[HSE06] Na2BaSnCl6 (R3): unit cell volume (hexagonal axes) = 898.5 Å³, number of atoms in the cell = 30